DFT results

Within r2SCAN meta-GGA, N1 Si1 Ti2 in R-3m is found to have a cell volume V (hexagonal axes, Z = 3) of 150.0 Å³.
Br6 Pb1 Tl2 Zn1 in P1 was studied in r2SCAN+rVV10, where its unit cell volume equals 343.3 Å³ and its number of formula units Z equals 1.
Br6 In1 Na1 Sn2 in P1 was studied in r2SCAN+rVV10, where its unit cell volume equals 335.5 Å³, its number of atoms in the cell equals 10 and its volume per atom equals 33.55 Å³.
CaY2O4 in Fd-3m was studied in DFT (PBE), where its unit cell volume equals 898.2 Å³ and its number of atoms in the cell equals 56.
O2 Sc2 Se1 in P-3m1 was studied in PET-OMAD-S (machine-learned potential), where its unit cell volume equals 70.21 Å³ and its number of formula units Z equals 1.
Within r2SCAN+rVV10, TlCuHfSe3 in Cmcm is found to have a cell volume of 557.3 Å³, a number of atoms in the cell of 24 and a volume per atom of 23.22 Å³.
Within MACE-MPA-0 (machine-learned potential), Br1 Cs3 O1 in Pm-3m is found to have a cell volume V (Z = 1) of 200.4 Å³ and a volume per atom of 40.08 Å³.
Within r2SCAN+D4+SOC, LaOH in R-3m is found to have a cell volume V (hexagonal axes, Z = 6) of 280.2 Å³ and a volume per atom of 15.56 Å³.
Within optB86b-vdW, CdI2-type NiTe2 is found to have a unit cell volume of 67.77 Å³, a number of atoms in the cell of 3 and a volume per atom of 22.59 Å³.
Within r2SCAN meta-GGA, O3 Sc2 in R-3c is found to have a unit cell volume (hexagonal axes) of 349.8 Å³, a number of formula units Z of 6 and a volume per atom of 11.66 Å³.
Ba4 S12 Ti1 Zr3 in P21/c was studied in r2SCAN+rVV10, where its cell volume equals 968.8 Å³ and its number of formula units Z equals 2.
Al1 Ga2 Pt9 in P-3m1 was studied in DFT (PBEsol), where its unit cell volume equals 175.9 Å³ and its number of formula units Z equals 1.
Within HSE06 hybrid DFT, La1 Pt1 Te1 in P-6m2 is found to have a cell volume V of 75.51 Å³ and a number of formula units Z of 1.
Cd1 Mg1 Se4 Zn2 in Pm was studied in DFT (PBEsol), where its conventional cell volume equals 197.8 Å³ and its number of formula units Z equals 1.
Al4 Co1 Ir1 Rh1 in Amm2 was studied in r2SCAN meta-GGA, where its cell volume equals 197.5 Å³ and its number of formula units Z equals 2.
Within PET-OMat-S (machine-learned potential), Al3 Ti2 W1 in Cmmm is found to have a cell volume V (12 atoms) of 190.4 Å³.
Within r2SCAN meta-GGA, Cd1 Pb1 Rb2 in Cmcm is found to have a unit cell volume of 687.8 Å³ and a number of atoms in the cell of 16.
Bi1 Rh1 Te1 in P213 was studied in r2SCAN meta-GGA, where its cell volume V (Z = 4) equals 283.3 Å³.
Within HSE06 hybrid DFT, CdCN2 in R-3m is found to have a cell volume V (hexagonal axes) of 160.0 Å³ and a number of formula units Z of 3.
Within r2SCAN meta-GGA, CaY4 in I4/m is found to have a conventional cell volume of 346.3 Å³, a number of atoms in the cell of 10 and a volume per atom of 34.63 Å³.
Ba1 Cu2 Ge2 La1 in P4mm was studied in HSE06 hybrid DFT, where its volume of the conventional unit cell equals 143.3 Å³ and its number of atoms in the cell equals 6.
Within PBE0, CsTlF2 in Fd-3m is found to have a volume of the conventional unit cell of 1602 Å³, a number of atoms in the cell of 64 and a volume per atom of 25.03 Å³.
rock-salt HfN was studied in DFT (PBE), where its volume of the unit cell (Z = 4) equals 93.78 Å³ and its volume per atom equals 11.72 Å³.
Eu1 Ge1 Li2 S4 in I-42m was studied in DFT (PBEsol), where its volume of the conventional unit cell equals 314.5 Å³ and its number of formula units Z equals 2.
Within MACE-MPA-0 (machine-learned potential), Ag2 Au1 in I4/mmm is found to have a conventional cell volume (Z = 2) of 109.3 Å³ and a volume per atom of 18.21 Å³.
Within r2SCAN meta-GGA, Al1 Ca2 Ga3 in Cm is found to have a cell volume V of 255.4 Å³ and a number of atoms in the cell of 12.
Within r2SCAN+rVV10, Bi4 Pd3 Rh2 in Pmm2 is found to have a volume of the conventional unit cell of 1470 Å³ and a number of atoms in the cell of 72.
Within vdW-DF-cx, As1 Cl1 Mn2 in P4mm (remark: doubtful: it relaxed to a cell whose proportions differ from the given one's by over 8%) is found to have a unit-cell volume (4 atoms) of 79.41 Å³.
Within DFT (PBEsol), S8 Ti1 W1 Zr2 in C2/m is found to have a cell volume V of 479.9 Å³, a number of atoms in the cell of 24 and a volume per atom of 20.00 Å³.
Within DFT (PBEsol), Bi1 Cl1 I2 Zn3 in Pm is found to have a volume of the conventional unit cell of 224.6 Å³ and a number of atoms in the cell of 7.
Within PET-OMat-S (machine-learned potential), Ga2InB3N6 in P3m1 is found to have a unit cell volume (Z = 1) of 112.7 Å³.
Within r2SCAN+rVV10, BeCd2ZnAs8 in P-1 is found to have a cell volume V (Z = 2) of 571.7 Å³.